{"formula": "InPd8P2", "sg": "C2/m", "xc": "r2SCAN meta-GGA", "bare plasma frequency ωpl [eV]": 3.88, "Fermi velocity vF (rms) [×10⁵ m/s]": 5.24, "product of electrical resistivity ρ and carrier mean free path λ [×10⁻¹⁶ Ω m²]": 18.1, "min. plasma freq. [eV]": 3.54, "maximum plasma frequency [eV]": 4.13, "ρλ product along the best axis [×10⁻¹⁶ Ω m²]": 16.3}
{"formula": "SnAgYTe3", "sg": "P2_1/m", "xc": "r2SCAN+rVV10", "VB1–VB2 splitting [eV]": 0.08}